[r²SCAN+rVV10] TaGaSeCl4 (space group C2): lowest optical phonon at the zone centre (negative if imaginary) = -26.69 cm⁻¹
[r²SCAN+rVV10] ordered Sn0.5Ge0.5Se (space group Pmc21), (012) slab, outermost layer Se, subsurface Se and SnGe and, on the other side, outermost layer Se, subsurface Se and Sn: mean surface energy = 0.38 J/m², mean tensile surface stress averaged over directions = 0.1 N/m
[HSE06+BSE] C8H20AuF6N4P (space group C2/m), P = 4 GPa: binding energy of the lowest direct exciton = 1.188 eV, energy of the lowest bright exciton = 3.590 eV, refractive index at 589 nm with excitons = 1.772
[r²SCAN] Ca3Cu4Si4 (space group Immm): formation energy = -0.43 eV/atom
[r²SCAN+rVV10 with HSE06 band edges] MoSeTe/SnS2 heterobilayer (remark: unreliable, as it has next to no gap): electron barrier from the lower sheet into the upper = 1.392 eV
[r²SCAN+rVV10] Ag3IrCl7 (space group Cm): mean Bader basin volume (Ag) = 20.0 Å³, mean Bader basin volume (Ir) = 14.3 Å³, mean Bader basin volume (Cl) = 25.5 Å³
[r²SCAN+D3(BJ)] montroydite (HgO), (010) in-plane biaxial strain of -0.8% (remark: doubtful): hole mass (harmonic mean over directions) = 1.206 m_e
[r²SCAN] CaPdAuP2 (space group I-4m2): phonon-limited resistivity at 300 K = 54.3 μΩ cm
[r²SCAN, against HSE06's band edges] Hf3GeO8 (space group I-42m), interstitial Li: defect's donor level, below the conduction-band bottom = 1.37 eV, defect's acceptor level, above the valence-band top = 5.01 eV, defect's deepest level, from the nearer band edge = 1.37 eV
[r²SCAN+rVV10 with HSE06 band edges] Cu2CdSnTe2S2 (space group Fmm2), vacancy on the Te sublattice, under the most favorable growth conditions for the defect (remark: further charges may be stable): formation energy with Fermi level at valence band top (charge 0) = 0.66 eV
[HSE06] Rb2Zn3S4 (space group Ibam): theoretical least direct gap = 3.83 eV, theoretical band gap with spin-orbit coupling = 3.81 eV
[r²SCAN] ordered ScMg0.5Hg0.5 (space group Fm-3m): unscreened plasma energy of free electrons = 2.28 eV, lowest plasmon = 11.84 eV, sunlight absorbed by an opaque piece = 48 %, daylight through a 10 nm film = 33 %, mean interband ε2 from 800 to 2500 nm = 30
[r²SCAN] FeCo2Pt3 (space group Cmmm): site moments (Fe) = 3.39 μB
[r²SCAN] BaIn2Al (space group Cmcm): states at the Fermi level per eV per atom of its element (Ba 5d) = 0.37, states at the Fermi level per eV per atom of its element (In 5s) = 0.062, states at the Fermi level per eV per atom of its element (In 5p) = 0.24, states at the Fermi level per eV per atom of its element (Al 3p) = 0.19
[HSE06] Gd3MnAlS7 (space group P63): theoretical band gap = 2.83 eV
[r²SCAN] LaRhZn4 (space group F-43m): electron density of states mass = 2.4 m_e, effective density of conduction states at 300 K = 9.5e+19 per cm³, distance to the next conduction band = 0.41 eV, hole mass = 0.18 m_e, hole density of states mass = 0.66 m_e, effective density of valence states at 300 K = 1.3e+19 per cm³